First-principles data

We ran r2SCAN on Zn2SnO4 (P4122) and found that its powder d is 0.00 pm/V and its largest d with pump and harmonic polarised alike is 0.00 pm/V.
We ran HSE06 on Ti3Pt3PbSi2 (Imm2) (on the lattice of Ti3Pt3GeSi2) and found that its calculated smallest direct gap is 1.715 eV.
When the (100) surface of TaCo4Al3 (I4/mmm) is calculated with r2SCAN, the surface energy is 2.40 J/m2.
When amorphous As28Ge8Se59S5 is calculated with r²SCAN+rVV10 (remark: a learned potential made the glass), the density is 4.239 g/cm³, the Young's modulus is 14.321 GPa, the mean coordination is 2.437, the mean bond length is 2.398 Å and the formation energy is -0.081 eV/atom.
We ran r²SCAN+SOC on tetragonal Zn2PCl (I-42d, #122) and found that its valence spin splitting is 5 meV and its conduction spin splitting is 0.00 meV.
We ran HSE06 on monoclinic Ag3SiCl2F6 (C2/m, #12) and found that its calculated gap of one spin is 4.04 eV.
We ran r2SCAN on B2 ScAl and found that its electrons per atom (filled shells, Sc 3d) is 2.0, its band centre from the Fermi level (filled shells, Sc 3d) is -1.92 eV, its electrons per atom (filled shells, Al 3p) is 2.4 and its band centre from the Fermi level (filled shells, Al 3p) is -2.76 eV.
We ran r2SCAN on Mn3ZnC (Pm-3m) and found that its highest phonon frequency is 661 cm-1, its mean phonon frequency is 269 cm-1, its Debye temperature of the mean phonon frequency is 515 K, its widest phonon gap is 247 cm-1, its zero point energy is 50.0 meV/atom and its isochoric specific heat at 298 K is 0.434 J/(g K).
When a neutral H vacancy in BaHBr2 (P2/m) (32-atom cell) is calculated with TASK, the net spin moment of the cell is 0.994 μB and the largest spin moment on one atom is 0.395 μB.
When monoclinic CaCmV2O6 (Pc, #7) is calculated with r²SCAN+U, the electron mass (at 2° from the normal to the ab plane) is 1.6 m_e, the electron mass (at 2° from a) is 4.5 m_e and the electron mass (along b) is 6.0 m_e.
We ran r2SCAN on cubic ZnMnCr4S8 (F-43m, #216) and found that its elastic constant (C11) is 132 GPa, its elastic constant (C12) is 69.8 GPa and its elastic constant (C44) is 50.7 GPa.
When tetragonal Ni2AlZr2N5 (I4/mmm, #139) is calculated with r2SCAN, the calculated band gap is 0.00 eV.
When monoclinic Y4PAsBiSb (P2/m, #10) is calculated with r2SCAN, the volume is 27.0 Å³/atom.
When FePt2 (I41/amd) is calculated with r2SCAN, the largest atomic moment is 3.41 μB, the magnetisation is 1.08 T, the size of the spin polarisation at Fermi level is 32 % and the lead of parallel spins over the best other order is 12 meV per magnetic atom.
When tetragonal Y3ScRh4 (P4/mmm, #123) is calculated with r2SCAN, the interband ε2 (3 eV) is 8.2 and the interband ε2 (5 eV) is 9.8.
We ran r²SCAN shifted to the HSE06 gap on Ba2TbSbO6 (Fm-3m) (remark: 4f levels left out) and found that its refractive index at long wavelengths is 1.93, its electronic permittivity is 3.74, its refractive index at 589 nm is 1.96, its Abbe number is 46, its onset of direct absorption at 1 per μm is 6.22 eV and its calculated onset above band gap is 0.55 eV.
When orthorhombic La2Ga5Al3 (Ibam, #72) is calculated with r2SCAN, the mean Bader charge (La) is 1.45 e, the mean Bader charge (Ga) is -1.20 e and the mean Bader charge (Al) is 1.04 e.
When monoclinic Ti2Au6In (C2/m, #12) is calculated with r2SCAN, the reflectance (450 nm) is 52 %, the reflectance (550 nm) is 55 %, the reflectance (633 nm) is 55 % and the reflectance (650 nm) is 56 %.
When tetragonal Li2CaAl2O2N2(100) surface (P42/m, #84) is calculated with r2SCAN, the surface ionization energy is 2.82 eV.
We ran r2SCAN on rhombohedral In3Al2AsSb4 (R3m, #160) and found that its lowest optical phonon at the zone centre (negative if imaginary) is 28.93 cm⁻¹.
We ran r²SCAN and r²SCAN+rVV10 on monoclinic Mg2Sn2AsP3 (C2, #5) (remark: signs depend on the cell's orientation) and found that its Pockels coefficient (r32) is -2.31 pm/V, its Pockels coefficient (r43) is -2.28 pm/V, its Pockels coefficient (r12) is 2.20 pm/V, its Pockels coefficient (r61) is 2.20 pm/V, its Pockels coefficient (r41) is -2.10 pm/V and its Pockels coefficient (r52) is -1.95 pm/V.
When trigonal Ag2HfCl6 (P-31m, #162) is calculated with r²SCAN+rVV10, the energy above hull is 19 meV/atom, the cohesive energy is 3.82 eV/atom, the density is 4.47 g/cm³ and the formation energy with spin-orbit coupling is -1.493 eV/atom.
When tetragonal Ba5Sb2OTe (P4/mmm, #123) is calculated with PBEsol, the elastic constant C33 is 64.07 GPa, the elastic constant C44 is 14.36 GPa, the Poisson's ratio (Hill average) is 0.266, the longitudinal speed of sound in a polycrystal is 3.411 km/s, the transverse speed of sound in a polycrystal is 1.925 km/s and the elastic Debye temperature is 191.1 K.
We ran r2SCAN on monoclinic CoAu2O5 (C2, #5) and found that its largest atomic moment is 0.70 μB, its magnetisation is 0.06 T and its lead of parallel spins over the best other order is 35.8 meV per magnetic atom.
We ran r²SCAN+U on triclinic Sc2V3O8 (P-1, #2) and found that its magnetic moment is 0.00 μB/atom.
When orthorhombic Ba2ScGaS5 (Cmc21, #36) is calculated with r²SCAN+rVV10 and r²SCAN (remark: signs depend on the cell's orientation), the piezoelectric stress coefficient (e15) is 0.05 C/m², the piezoelectric stress coefficient (e24) is -0.04 C/m², the piezoelectric stress coefficient (e31) is -0.02 C/m², the piezoelectric stress coefficient (e32) is 0.29 C/m² and the piezoelectric stress coefficient (e33) is -0.12 C/m².
When YAgAuSi2 (I-4m2) is calculated with r2SCAN, the colour CIELAB (L*) is 73, the colour CIELAB (a*) is 0.00, the colour CIELAB (b*) is -1 and the colour CIELAB (C*) is 1.
We ran r²SCAN+rVV10 on C26H36CoN2O14 (P-1) and found that its field gradient Vzz (N) is -8.26 ×10²¹ V/m², its field gradient's asymmetry (N) is 0.17, its quadrupole coupling size (N) is 4.08 MHz, its highest NQR line (N) is 3.23 MHz, its field gradient Vzz (Co) is -11.2 ×10²¹ V/m² and its field gradient's asymmetry (Co) is 0.45.
We ran PBEsol on TlFeS2 (C2/m) (remark: not the ground state; doubtful) and found that its density of states within about 0.2 eV of the Fermi level is 0.568 states/eV per atom.
We ran r²SCAN+rVV10 on a hexagonal CuI(11-20)/SrO2(001) junction and found that its work of separation is 0.25 J/m², its shortest distance across is 3.35 Å and its interface dipole is 0.00 eV.
When monoclinic Cs2KNa2ReO6 (C2/m, #12) is calculated with r2SCAN, the quadrupole coupling size (K) is 7.92 MHz, the highest NQR line (K) is 4.02 MHz, the field gradient Vzz (Na) is -2.79 ×10²¹ V/m², the field gradient's asymmetry (Na) is 0.56, the quadrupole coupling size (Na) is 7.01 MHz and the highest NQR line (Na) is 3.68 MHz.
When the (100) surface of rutile SnO2 (P42/mnm) is calculated with r²SCAN+U, the surface energy is 1.46 J/m2.